Calculated properties

SrCaRh2In4 (Amm2) was studied in DFT-r2SCAN, where its unit cell volume equals 369.8 Å³ and its number of formula units Z equals 2. CaCu3SiGe3O12 (R-3) was studied in DFT-PBEsol, where its unit cell volume (hexagonal axes, Z = 3) equals 550.9 Å³. Within DFT-PBE, ScInAl2N4 (P2/m) is found to have a unit cell volume (8 atoms) of 82.80 Å³ and a volume per atom of 10.35 Å³. rock-salt GaN (Fm-3m) was studied in DFT-HSE06, where its unit cell volume (Z = 4) equals 74.57 Å³. Within DFT (LDA), CuSe (P4/nmm) is found to have a unit cell volume of 71.63 Å³ and a number of formula units Z of 2. BaMgPt2Zn (I-4m2) was studied in TM, where its unit cell volume equals 212.0 Å³ and its number of atoms in the cell equals 10. Within r²SCAN+rVV10, rhombohedral SmKSeS (R3m) is found to have a unit cell volume (hexagonal axes) of 337.1 Å³ and a number of atoms in the cell of 12. Within DFT-r2SCAN, monoclinic WYN3 (C2/c) is found to have a unit cell volume (Z = 8) of 607.6 Å³. orthorhombic SnRhLa3 (Pnma) was studied in DFT-r2SCAN, where its unit cell volume equals 614.4 Å³, its number of formula units Z equals 4 and its volume per atom equals 30.72 Å³. cubic Rh3W (Pm-3m) was studied in DFT-r2SCAN, where its unit cell volume (4 atoms) equals 56.33 Å³. monoclinic SnSiGe2 (C2/m) was studied in r²SCAN+rVV10, where its unit cell volume equals 393.3 Å³ and its number of atoms in the cell equals 16. AlB2-type HfB2 (P6/mmm) was studied in TPSS, where its unit cell volume (3 atoms) equals 29.47 Å³. Within DFT (LDA), tetragonal Al2PN (P-4m2) is found to have a unit cell volume (Z = 1) of 57.99 Å³. Sr2Co4CuSb3 (P-4m2) was studied in DFT-PBEsol, where its unit cell volume (10 atoms) equals 186.7 Å³ and its volume per atom equals 18.67 Å³. beta-InSe (P63/mmc) was studied in PET-MAD-S 1.6+D3(BJ) (machine-learned potential), where its unit cell volume (8 atoms) equals 235.5 Å³. Within PET-OMat-S (machine-learned potential), monoclinic Cu2Ni3Co2 (Cm) is found to have a unit cell volume (14 atoms) of 155.0 Å³ and a volume per atom of 11.07 Å³. monoclinic Ga2Al2InPAs4 (Cm) was studied in DFT-HSE06, where its unit cell volume (20 atoms) equals 468.4 Å³. HfNbMo2N4 (P3m1) was studied in DFT-r2SCAN, where its unit cell volume (Z = 1) equals 84.47 Å³. Within DFT-r2SCAN, orthorhombic NbMoVC3 (Imm2) is found to have a unit cell volume of 122.5 Å³ and a number of atoms in the cell of 12. cubic Pt2Li (Fd-3m) was studied in DFT (LDA), where its unit cell volume (Z = 8) equals 386.1 Å³. Within DFT-PBEsol, monoclinic Ga3InP3As (Cm) is found to have a unit cell volume of 351.9 Å³ and a number of formula units Z of 2. orthorhombic RuSnNi2O6 (Pmn21) was studied in r²SCAN+U+rVV10, where its unit cell volume (60 atoms) equals 625.2 Å³. SrHf8C2N8 (P2/m) was studied in DFT-r2SCAN, where its unit cell volume (19 atoms) equals 254.4 Å³ and its volume per atom equals 13.39 Å³. Within SevenNet-l3i5 (machine-learned potential), monoclinic NiZr2GeSi (C2/m) is found to have a unit cell volume (20 atoms) of 331.6 Å³.